DFT (r2SCAN) gives CaO7Sb3 in Pnma a spin polarization of the current (negative for minority spin) of 0.00 %, a lowest plasma frequency ω_p along any direction of 0.64 eV, an intraband plasma frequency maximised over crystal directions of 2.06 eV, a bulk resistivity times mean free path, ρ_0λ of 54.8 10⁻¹⁶ Ω m², a resistivity–mean free path product along the most favorable axis of 28.2 10⁻¹⁶ Ω m² and a resistivity scaling figure of merit ρ_0 × λ (worst axis) of 255.6 10⁻¹⁶ Ω m².

DFT-PBEsol predicts that Ge3Si10Sn in R3m (+2% (0001) biaxial strain) has a volume of 22.1 Å3/atom.

r²SCAN+rVV10 gives AlO5W in P-1 a volume of 11.1 Å3/atom.

r²SCAN+rVV10 predicts that a (101)-oriented surface of InSe (indium monoselenide) in I4/mmm has a surface energy per unit area of 0.40 J m⁻².

DFT (r2SCAN) predicts that AlHfPd14 in P4/mmm has an absorptive part ε_2 of the interband dielectric function averaged from 800 to 2500 nm of 46.

DFT (r2SCAN) predicts that Au2La6Ru in P2_1/c has a number of electrons in occupied 5d states per La atom of 2.2, a DOS-weighted average of E − E_F over occupied La 5d states of -1.50 eV, a number of electrons in occupied 4f states per La atom of 0.1, a DOS-weighted average of E − E_F over occupied La 4f states of -1.69 eV, a number of electrons in occupied 4d states per Ru atom of 7.4 and a DOS-weighted average of E − E_F over occupied Ru 4d states of -2.46 eV.

hybrid DFT (HSE06) gives FeRh2In3 in P4/mmm (remark: not the ground state) a net magnetic moment μ of 0.38 μ_B/atom.

r²SCAN with HSE06 band edges gives a substitutional N impurity at the Se site in LaSeF (lanthanum fluoride selenide) in P6_3/mmc (at the defect's most favorable μ limit) an E_f(q = +2, E_F = E_VBM) of 1.40 eV, an E_f(q = +1, E_F = E_VBM) of 1.68 eV and an E_f(q = -1, E_F = E_VBM) of 4.11 eV.

r²SCAN + SOC predicts that electrons in SnGe3Te4 in R3m (remark: The undoped crystal's own electrons and holes change the coefficient by 10 μV/K or more up to 10¹⁸ per cm³ at 300 K, up to 10¹⁹ at 600 K and up to 10²⁰ at 900 K, and the second set's often at heavier doping and lower temperature too. Those values, of which some even have their sign reversed, hang on the gap, and on giving electrons and holes the same relaxation time. r2SCAN usually makes a gap too narrow. HSE06 gives these bands a gap of 0.17 eV) has a S (300 K, doping 1e+18 cm⁻³) of -278 μV/K, a S (300 K, doping 1e+19 cm⁻³) of -197 μV/K, a S (300 K, doping 1e+20 cm⁻³) of -88 μV/K and a S (300 K, doping 1e+21 cm⁻³) of -56 μV/K.

GW (G0W0@r²SCAN) gives SrZnF4 in I41/a a calculated minimum direct band gap of 9.80 eV, a quasiparticle renormalization factor Z at the VBM of 0.81, a spectral weight of the quasiparticle peak at the CBM of 0.88, a calculated fundamental gap including spin–orbit effects of 9.79 eV and a calculated lowest direct energy gap with spin–orbit effects of 9.79 eV.

DFT (r2SCAN) predicts that Ir2Re in Cmcm has a position of the reflectivity dip of 560 nm and a R_min at the reflectivity dip of 60 %.

hybrid DFT (HSE06) gives L12 AlCu3 a near-Fermi-level density of states (DOS, window half-width ≈ 0.4 eV) of 0.247 states/eV per atom.

PBE0 predicts that CaC2 in I4/mmm (-3.6% biaxial strain in the (110) plane, other dimensions held) has a calculated lowest direct bandgap of 4.103 eV.

GW (G0W0@r²SCAN) predicts that AsMgPSi in Cc has a calculated minimum direct band gap of 2.22 eV, a quasiparticle renormalization factor Z at the VBM of 0.77, a spectral weight of the quasiparticle peak at the CBM of 0.79, a calculated fundamental gap including spin–orbit effects of 2.20 eV and a calculated lowest direct energy gap with spin–orbit effects of 2.20 eV.

DFT (r2SCAN) predicts that Sc2GeP in R-3m has an Im ε_inter at ħω = 0.5 eV of 6.7, an Im ε_inter at ħω = 0.75 eV of 35, an Im ε_inter at ħω = 1 eV of 23, an Im ε_inter at ħω = 1.25 eV of 15, an Im ε_inter at ħω = 1.5 eV of 14 and an Im ε_inter at ħω = 2 eV of 19.

hybrid DFT (HSE06) predicts that Ba2PaVO6 in Fm-3m has a calculated minimum direct band gap of 2.62 eV and a calculated fundamental gap including spin–orbit effects of 2.60 eV.

RPBE predicts that a (0001)-oriented As6CuGaMgSn3 surface in P3m1 has a RPBE E_ad(OH) of 0.11 eV.

DFT-PBEsol predicts that CNTi2 in Pmma has a volume of 9.6 Å3/atom.

DFT (r2SCAN) gives BaCuF6Li in P312 an absolute value of eQV_zz/h at the barium nucleus of 60.4 MHz, a highest nuclear quadrupole resonance frequency of barium of 30.2 MHz, an EFG tensor eigenvalue V_zz for Cu of 0.53 ×10²¹ V/m², an electric field gradient asymmetry η at the copper nucleus of 0.01, an absolute value of eQV_zz/h at the copper nucleus of 2.82 MHz and a highest nuclear quadrupole resonance frequency of copper of 1.41 MHz.

DFT-PBEsol predicts that CsTaF6 (cesium hexafluorotantalate(V)) in R-3m (remark: doubtful) has a hole effective mass m_h* harmonically averaged over directions of 4.760 m0.

r²SCAN+rVV10 with HSE06 band edges predicts that a substitutional F impurity at the Se site in BrCuHgSe in Pmma has an E(0/+) - E_VBM of 0.29 eV, an E_CBM - E(0/+) of 1.52 eV, an E(-/0) - E_VBM of 0.88 eV and an E_CBM - E(-/0) of 0.94 eV.

r²SCAN+rVV10 with HSE06 band edges gives the wurtzite-stannite Cu2MgSiS4 (010)/t-HfO2 (101) heterointerface an E_v(film) - E_v(substrate) of 2.66 eV and an E_c(film) - E_c(substrate) of -0.540 eV.

r²SCAN+rVV10 shifted to the HSE06 gap gives Br4KTl3 in Cmmm a n (E ∥ a, λ = 589 nm) of 2.16, a n (E ∥ b, λ = 589 nm) of 2.16 and a refractive index along the c axis at 589 nm of 2.15.

DFT (r2SCAN) predicts that IrS2SeY4 in P2/m has a number of electrons in occupied 3p states per S atom of 4.7 and a DOS-weighted average of E − E_F over occupied S 3p states of -4.91 eV.